Calculated properties

At the DFT-PBEsol level, ordered MoAs$_{0.5}$P$_{0.5}$ (space group P$\bar{6}$m2) shows a direction-averaged ρλ of 11.19 10⁻¹⁶ Ω m², a product of resistivity and electron mean free path in the ab plane of 12.78 10⁻¹⁶ Ω m², an out-of-plane (c-axis) ρλ product of 8.949 10⁻¹⁶ Ω m², a Hill-averaged Poisson ratio of 0.254, a v$_L$ (polycrystal) of 6.880 km s⁻¹ and a S-wave velocity of the polycrystalline material of 3.953 km s⁻¹.

At the DFT-PBEsol level, ScSe (scandium monoselenide) (space group P6$_3$/mmc) shows a direction-averaged ρλ of 14.72 10⁻¹⁶ Ω m², a product of resistivity and electron mean free path in the ab plane of 17.98 10⁻¹⁶ Ω m², an out-of-plane (c-axis) ρλ product of 10.80 10⁻¹⁶ Ω m², a Hill-averaged Poisson ratio of 0.250, a v$_L$ (polycrystal) of 5.617 km s⁻¹ and a S-wave velocity of the polycrystalline material of 3.244 km s⁻¹.

According to DFT-PBEsol, TaRhAl2 (space group P4/mmm) has a direction-averaged ρλ of 11.01 10⁻¹⁶ Ω m², a product of resistivity and electron mean free path in the ab plane of 9.734 10⁻¹⁶ Ω m², an out-of-plane (c-axis) ρλ product of 14.92 10⁻¹⁶ Ω m², a Hill-averaged Poisson ratio of 0.316, a v$_L$ (polycrystal) of 5.509 km s⁻¹ and a S-wave velocity of the polycrystalline material of 2.855 km s⁻¹.

According to DFT-PBEsol, NbRuCo$_2$ (space group P4/mmm) has a direction-averaged ρλ of 6.357 10⁻¹⁶ Ω m², a product of resistivity and electron mean free path in the ab plane of 6.888 10⁻¹⁶ Ω m², an out-of-plane (c-axis) ρλ product of 5.508 10⁻¹⁶ Ω m², a Hill-averaged Poisson ratio of 0.285, a v$_L$ (polycrystal) of 6.625 km s⁻¹ and a S-wave velocity of the polycrystalline material of 3.634 km s⁻¹.